DFT results

ZrRuAs (Pnma)
functional: r²SCAN
avg. Im ε<sub>inter</sub> for λ from 800 to 2500 nm: 22

La<sub>2</sub>NiPdN (P4/mmm)
functional: r²SCAN
avg. Im ε<sub>inter</sub> for λ from 800 to 2500 nm: 16

NiIrGaAl (P4mm)
functional: r²SCAN
avg. Im ε<sub>inter</sub> for λ from 800 to 2500 nm: 30

Zr<sub>4</sub>Ir<sub>3</sub>Pt (Pm)
functional: r²SCAN
avg. Im ε<sub>inter</sub> for λ from 800 to 2500 nm: 35

Ta<sub>2</sub>Te<sub>3</sub> (P2<sub>1</sub>/m)
functional: r2SCAN+rVV10
avg. Im ε<sub>inter</sub> for λ from 800 to 2500 nm: 14

La<sub>2</sub>RhTe (R-3m)
functional: r2SCAN+rVV10
avg. Im ε<sub>inter</sub> for λ from 800 to 2500 nm: 6.8

Sc<sub>2</sub>Zn<sub>3</sub>Ga<sub>2</sub> (C2/m)
functional: r²SCAN
avg. Im ε<sub>inter</sub> for λ from 800 to 2500 nm: 29

MgNiZn<sub>2</sub> (I4/mmm)
functional: r²SCAN
avg. Im ε<sub>inter</sub> for λ from 800 to 2500 nm: 21

Sr<sub>2</sub>Pt<sub>2</sub>Ge (C2/c)
functional: r²SCAN
avg. Im ε<sub>inter</sub> for λ from 800 to 2500 nm: 22

NiRuSi (Pnma)
functional: r²SCAN
avg. Im ε<sub>inter</sub> for λ from 800 to 2500 nm: 36

HfPd<sub>6</sub>Au<sub>2</sub> (C2/m)
functional: r²SCAN
avg. Im ε<sub>inter</sub> for λ from 800 to 2500 nm: 47

ScB<sub>4</sub> (P4/mbm)
functional: r²SCAN
avg. Im ε<sub>inter</sub> for λ from 800 to 2500 nm: 26

La2Ir4InSn3 (P-4m2)
functional: r²SCAN
avg. Im ε<sub>inter</sub> for λ from 800 to 2500 nm: 31

ZrNb<sub>6</sub>Sn<sub>6</sub> (P6/mmm)
functional: r²SCAN
avg. Im ε<sub>inter</sub> for λ from 800 to 2500 nm: 39

Y<sub>6</sub>N<sub>5</sub> (C2/m)
functional: r²SCAN
avg. Im ε<sub>inter</sub> for λ from 800 to 2500 nm: 7.7

BaSrCa4 (F-43m)
functional: r²SCAN
avg. Im ε<sub>inter</sub> for λ from 800 to 2500 nm: 38

NbV<sub>2</sub>W<sub>2</sub> (R-3m)
functional: r²SCAN
avg. Im ε<sub>inter</sub> for λ from 800 to 2500 nm: 52

TaRu<sub>3</sub>Al<sub>2</sub> (P4/mmm)
functional: r²SCAN
avg. Im ε<sub>inter</sub> for λ from 800 to 2500 nm: 7.5

La<sub>3</sub>CoBi (I4/mcm)
functional: r2SCAN+rVV10
avg. Im ε<sub>inter</sub> for λ from 800 to 2500 nm: 31

La<sub>2</sub>PdSi<sub>3</sub> (Imm2)
functional: r²SCAN
avg. Im ε<sub>inter</sub> for λ from 800 to 2500 nm: 25

HfSn<sub>2</sub> (Fddd)
functional: r²SCAN
avg. Im ε<sub>inter</sub> for λ from 800 to 2500 nm: 30

LuNiGe (Pnma)
functional: r²SCAN
avg. Im ε<sub>inter</sub> for λ from 800 to 2500 nm: 19

HfCoAl (P-62m)
functional: r²SCAN
avg. Im ε<sub>inter</sub> for λ from 800 to 2500 nm: 23

AgGe<sub>2</sub>TeSe<sub>2</sub> (Cmc2<sub>1</sub>)
functional: r2SCAN+rVV10
avg. Im ε<sub>inter</sub> for λ from 800 to 2500 nm: 9.0

Sc5ZrZn4 (P4/mmm)
functional: r²SCAN
avg. Im ε<sub>inter</sub> for λ from 800 to 2500 nm: 22

YPt<sub>9</sub>Sn<sub>2</sub> (P4/mmm)
functional: r²SCAN
avg. Im ε<sub>inter</sub> for λ from 800 to 2500 nm: 30

Y<sub>3</sub>Co<sub>4</sub>B<sub>4</sub>C<sub>3</sub> (I4/mmm)
functional: r²SCAN
avg. Im ε<sub>inter</sub> for λ from 800 to 2500 nm: 29

ordered Hf<sub>0.5</sub>Zr<sub>0.5</sub>B<sub>2</sub> (Immm)
functional: r²SCAN
avg. Im ε<sub>inter</sub> for λ from 800 to 2500 nm: 25

Lu<sub>2</sub>CoB<sub>6</sub> (Pbam)
functional: r²SCAN
avg. Im ε<sub>inter</sub> for λ from 800 to 2500 nm: 22

TiNb<sub>3</sub>Ga<sub>2</sub>N<sub>2</sub> (P3m1)
functional: r²SCAN
avg. Im ε<sub>inter</sub> for λ from 800 to 2500 nm: 31

Nb<sub>3</sub>Ru<sub>2</sub>Au (P4/mmm)
functional: r²SCAN
avg. Im ε<sub>inter</sub> for λ from 800 to 2500 nm: 48

SrPd<sub>2</sub>Au<sub>10</sub> (Fmmm)
functional: r²SCAN
avg. Im ε<sub>inter</sub> for λ from 800 to 2500 nm: 34